At the DFT-PBEsol level, ordered Mg0.25Hg0.25Zn0.5Te (Amm2, no. 38) (-2% biaxial strain in the (010) plane) shows an energy relative to the unstrained structure of 6.261 meV/atom and a ⟨σ_∥⟩ (tension positive) of -1.581 GPa. According to PET-OMat-S (machine-learned potential), BiNbO4 (Cmc21) (+2% uniaxial strain along [010], other dimensions held) has an energy relative to the unstrained structure of 1.561 meV/atom and a uniaxial stress σ (positive in tension) of 1.765 GPa. According to EAM (force field), MoNiAg2Al6 (Amm2, no. 38) (-2% uniaxial strain along [100]) (remark: doubtful: it relaxed to a cell whose proportions differ from the given one's by over 8%) has an energy relative to the unstrained structure of 1.594 meV/atom and a uniaxial stress σ (positive in tension) of -1.420 GPa. According to PET-OMat-S (machine-learned potential), a sheet of Sn2SeTe (+2.4% biaxial strain in its plane) has an energy relative to the unstrained structure of 7.861 meV/atom and a mean in-plane 2D stress (positive = tensile) of 1.962 N/m. According to DFT-r2SCAN, ordered Zr0.5Ti0.5PtSi (P-4m2, no. 115) (-4.5% biaxial strain in the (001) plane) has an energy relative to the unstrained structure of 55.52 meV/atom and a ⟨σ_∥⟩ (tension positive) of -11.11 GPa. According to PET-MAD-S 1.6 (machine-learned potential), IrN2 (iridium dinitride) (P21/c, no. 14) (-2.25% biaxial strain in the (100) plane, other dimensions held) has an energy relative to the unstrained structure of 25.42 meV/atom and a ⟨σ_∥⟩ (tension positive) of -20.71 GPa. At the DFT-PBEsol level, ScIn2N3 (P-3m1, no. 164) (-1% biaxial strain in the (0001) plane) shows an energy relative to the unstrained structure of 3.434 meV/atom and a ⟨σ_∥⟩ (tension positive) of -4.375 GPa. At the DFT-PBEsol level, ordered In0.25Al0.75Sb0.5As0.5 (Cm, no. 8) (+1.6% biaxial strain in the (010) plane) shows an energy relative to the unstrained structure of 4.808 meV/atom and a ⟨σ_∥⟩ (tension positive) of 1.770 GPa. At the PBEsol+D3 level, ZnO (zinc monoxide) (+2.25% shear strain between [0001] and [1-100]) shows an energy relative to the unstrained structure of 0.529 meV/atom and a shearing stress of 0.532 GPa. At the DFT-PBEsol level, BaMn2Ge2 (I4/mmm, no. 139) (-1% biaxial strain in the (001) plane) shows an energy relative to the unstrained structure of 1.166 meV/atom and a ⟨σ_∥⟩ (tension positive) of -0.942 GPa. According to DFT-PBEsol, NaYSeTe (I212121, no. 24) (+1.6% biaxial strain in the (001) plane) has an energy relative to the unstrained structure of 3.714 meV/atom and a ⟨σ_∥⟩ (tension positive) of 1.180 GPa. According to PET-OMat-S (machine-learned potential), CoNi5 (C2/m, no. 12) (+2% biaxial strain in the (001) plane) has an energy relative to the unstrained structure of 10.54 meV/atom and a ⟨σ_∥⟩ (tension positive) of 7.506 GPa.